Calculated properties

## Fm-3m CaF2(111) on F-43m BP(111)B
r2SCAN+rVV10 results
work of interfacial separation: 0.22 J m-2
minimum interfacial distance: 2.40 angstrom
interface dipole potential step ΔV: -0.44 eV

## AgF6Ni in No. 14
r2SCAN+U results
maximum integrated spin magnetization within an atomic sphere: 1.05 Bohr magnetons
average spin splitting in the highest 1 eV of occupied states: 0.009 eV
average spin splitting in the lowest 1 eV of unoccupied states: 0.004 eV

## InAl4P3As2 in R3m, at 3 GPa
r2SCAN results
volume: 22 Å³/atom

## CaO in No. 194
r2SCAN results
Fröhlich polaron coupling constant α_e of conduction-band electrons: 1.88
electron Fröhlich polaron binding energy E_pol: 132.2 meV
large-polaron mass m_pol (electrons): 0.640 mₑ
Fröhlich α_h: 3.05
binding energy of the large hole polaron: 219.1 meV
high-frequency relative permittivity used in polaron modelling: 3.15

## CCoGaY2 in No. 123
r2SCAN results
volume-specific absorption cross-section σ_abs/V of a small sphere in H₂O (400–700 nm): 17 μm²/μm³
volume-specific absorption cross-section σ_abs/V of a small sphere in H₂O (700–1350 nm): 6.8 μm²/μm³

## ZrWCoSi2 in I-4m2, +3% biaxial strain in the (001) plane
PBEsol+SOC results
density of electronic states g(E) within roughly 0.2 eV on either side of the Fermi level: 1.014 states/eV per atom
maximum site-projected spin moment: 0.592 Bohr magnetons
magnitude of the largest atomic orbital magnetic moment: 0.023 Bohr magnetons

## Hg3MgTe4 in No. 31
r2SCAN+rVV10 and r2SCAN results
largest longitudinal component of the piezoelectric stress tensor in any direction: 0.10 C m⁻²
maximum d_33 over all directions: 3.3 pC/N
maximum shear piezoelectric coefficient d: 7.6 pC/N
hydrostatic piezoelectric strain coefficient (magnitude): 1.5 pC/N
maximum longitudinal piezoelectric voltage coefficient: 23.8 mV m/N
largest squared electromechanical coupling coefficient for thickness vibration: 0.1 %

## As4BeGe2Zn in No. 121
HSE06 + SOC results
thermopower S (undoped, a direction, 300 K): -249 uV/K
thermopower S (undoped, a direction, 600 K): -185 uV/K
thermopower S (undoped, a direction, 900 K): -138 uV/K
Seebeck coefficient along c at zero doping and T = 300 K: -346 uV/K
Seebeck coefficient along c at zero doping and T = 600 K: -187 uV/K
Seebeck coefficient along c at zero doping and T = 900 K: -120 uV/K

## MgW2N4 in R-3m
r2SCAN results
D_calc: 11.06 g/cm3
decomposition energy ΔE_d (compound minus competing phases): 42 meV/atom
atomisation energy per atom: 6.03 eV/atom

## CsPOBrCl3 in P1
PBEsol results
volume: 29 Å³/atom

## CuInSTe in No. 160
r2SCAN+rVV10 results
formation energy from the elements: -0.4 eV/atom

## CrCs2O4 in No. 62
r2SCAN results
remark: without LO-TO splitting
top zone-centre optical mode: 952 cm-1